crystal, symmetry, functional, remark, total spin moment [μB/formula unit]
KPdH2, P4/mmm, r²SCAN, -, 0.00
CaMoB4, Pbam, r²SCAN, the magnetic order is undecided, 0.00
LuZr3N4 (lutetium zirconium nitride), Pm-3m, LDA, -, 0.00
Ti3Cu2As4 (titanium copper arsenide), R-3m, r²SCAN, the magnetic order is undecided, 0.35
intermetallic Y5Co2Ga, I4/mcm, r²SCAN, -, 0.00
intermetallic CoPtNi4, C2/m, OFR2, another spin order may be lower, 4.83
intermetallic Hf2VCr3, R-3m, r²SCAN, -, 0.01
GaGeP, Pmn21, r²SCAN, -, 0.00
B19 TiAu martensite, -, rVV10, other calculations of this phase find no net moment, 0.90
Co4PdPt3, P-6m2, PBEsol, another spin order may be lower, 8.84
Y3Zr2Sb3, P63/mcm, r2SCAN+rVV10, -, 0.00
intermetallic MnAl, P4/mmm, PBEsol, other calculations of this phase find no net moment, 1.83
PbFCl-type NdSF, -, PBEsol+U+SOC, other calculations of this phase find no net moment, 2.95
CaMg3Zn12Te16 (calcium magnesium zinc telluride), I-4m2, HSEsol, -, 0.00
Sr2Fe3O3Se2, Pbam, r²SCAN, -, 0.00
TaNbC (tantalum niobium carbide), P3m1, r²SCAN, -, 0.00
NaMnO2 (sodium manganese oxide), Pmmn, PBE+U, -, 0.00
Fe3(PO4)2, P21/c, HSE06, -, 0.00
Cr2Te3 (chromium telluride), Ia-3, r²SCAN, -, 6.0
Ba2ZnP2 (barium zinc phosphide), Ibam, r²SCAN, -, 0.00
defect chalcopyrite ZnGa2Se4, -, rev-vdW-DF2, -, 0.00
α-PbO2-type MgF2, -, r²SCAN, -, 0.00
TiSi11N16, P-4, r²SCAN, -, 0.00
VReCl6, P-31m, r2SCANh, -, 0.00
intermetallic Nb2MnPd9, P4/mmm, r²SCAN, other calculations of this phase find no net moment, 5.20
intermetallic Zr6PdBi2, P-62m, r²SCAN, -, 0.00
MgSnF6, Fm-3m, r²SCAN, -, 0.00
BaGd2ZnO5 (barium gadolinium zinc oxide), Pnma, r²SCAN, in its own antiferromagnetic order, 0.00
MnSe2 (manganese selenide), P63/mmc, LDA, not the ground state, 2.28
W2MoCrN4, Cm, PBEsol, another spin order may be lower, 1.27
ThNi4Ge12 (thorium nickel germanide), Im-3, r²SCAN, -, 0.00
TlBaZr2O6, Fm-3m, r²SCAN, -, 0.00